DFT results

Calculations on CsZr2(AsO4)3 (P213) with r2SCAN yield a unit cell volume (72 atoms) of 1208 Å³.
With r2SCAN, we obtain for johachidolite (CaAlB3O7) a cell volume V (Z = 4) of 407.5 Å³.
With PBEsol, we obtain for orthorhombic Ni2Pd3Au (Cmmm) a unit cell volume (12 atoms) of 164.5 Å³.
With vdW-DF3-opt2, we obtain for monoclinic HgSiTe3 (C2/m) a unit cell volume (20 atoms) of 652.0 Å³.
Calculations on tetragonal CoCuAgAl3 (I4/mmm) with PBEsol yield a volume of the conventional unit cell (Z = 4) of 319.1 Å³.
Calculations on monoclinic ZrBrClI2 (C2) with HSE06+D3 yield a cell volume of 765.1 Å³ and a number of formula units Z of 4.
Calculations on titanium nitride with PBEsol yield a unit cell volume of 74.31 Å³ and a number of formula units Z of 4.
Calculations on rhombohedral Pb3Sn2SeTe4 (R-3m) with PBEsol0 yield a unit cell volume (hexagonal axes, Z = 3) of 940.6 Å³ and a volume per atom of 31.35 Å³.
Calculations on tetragonal AlZrMoS5 (I-4m2) with r2SCAN+rVV10 yield a cell volume V of 2518 Å³ and a number of formula units Z of 16.
With HSE06, we obtain for trigonal CaSn2S3 (P-3m1) a cell volume V of 146.7 Å³ and a number of formula units Z of 1.
With r2SCAN, we obtain for monoclinic lithium hexafluorozirconate (P2_1/c) a conventional cell volume of 380.5 Å³ and a number of atoms in the cell of 36.
Calculations on Sc3InSe6 (P2) with r2SCAN+rVV10 yield a unit cell volume of 1948 Å³ and a number of atoms in the cell of 80.
With PBEsol, we obtain for rhombohedral InGa3AlN5 (R3m) a volume of the conventional unit cell (hexagonal axes) of 359.3 Å³ and a number of formula units Z of 3.
With rigid-ion Morse (force field), we obtain for tetragonal Li6ZnO4 (P4_2/nmc) a unit-cell volume of 199.6 Å³ and a number of atoms in the cell of 22.
Calculations on rhombohedral gallium (R-3m) with LDA yield a volume of the unit cell (hexagonal axes, 36 atoms) of 760.9 Å³.
With PBEsol, we obtain for orthorhombic Cr3Co6In2Ga (Immm) a unit cell volume (Z = 2) of 293.8 Å³.
With PBEsol, we obtain for orthorhombic In3AlP3N (Pmm2) a cell volume of 166.4 Å³ and a number of atoms in the cell of 8.
With r2SCAN, we obtain for NaCaGd2Y3O5Br2Cl4 (Cm) a conventional cell volume of 795.2 Å³ and a number of atoms in the cell of 36.
With SevenNet-l3i5 (machine-learned potential), we obtain for tetragonal CoNi3Al8 (P4/mmm) a conventional cell volume (12 atoms) of 180.7 Å³.
Calculations on monoclinic Y2Sc2AlN5 (Cm) with PBEsol yield a unit cell volume (20 atoms) of 242.0 Å³ and a volume per atom of 12.10 Å³.
Calculations on hexagonal InAlO3 (P6_3/mmc) with PBE yield a unit-cell volume of 113.3 Å³, a number of formula units Z of 2 and a volume per atom of 11.33 Å³.
Calculations on tetragonal BeZnGe2As4 (I-42m) with r2SCAN+rVV10 yield a volume of the unit cell (Z = 2) of 333.3 Å³.
With HSE06, we obtain for Pb3TiO5 (P4mm) a unit cell volume of 159.0 Å³ and a number of formula units Z of 1.
With optB88-vdW, we obtain for monoclinic hafnium triselenide (P2_1/m) a cell volume (8 atoms) of 193.1 Å³.
Calculations on monoclinic TiTaCr (C2) with r2SCAN yield a unit cell volume (144 atoms) of 2326 Å³.
With r2SCAN, we obtain for tetragonal Ti3O4 (I4/mmm) a unit cell volume of 138.7 Å³ and a number of atoms in the cell of 14.
With r2SCAN+rVV10, we obtain for monoclinic Mg2Ge2Se3Te3 (Cm) a volume of the unit cell (20 atoms) of 535.9 Å³.
Calculations on monoclinic titanium trisulfide (P2_1/m) with rVV10 yield a unit-cell volume of 152.9 Å³ and a number of atoms in the cell of 8.
With r2SCAN+rVV10, we obtain for orthorhombic ZnVF7 (Imma) a unit cell volume (Z = 4) of 484.9 Å³.
Calculations on cubic Os2MnGe (Fm-3m) with r2SCAN yield a unit cell volume of 216.2 Å³, a number of atoms in the cell of 16 and a volume per atom of 13.51 Å³.
Calculations on tetragonal CaSnS2 (P4/mmm) with LDA yield a unit cell volume (Z = 1) of 90.27 Å³ and a volume per atom of 22.57 Å³.
Calculations on NiAs-type magnesium sulfide (P6_3/mmc) with PBEsol yield a cell volume of 69.94 Å³ and a number of formula units Z of 2.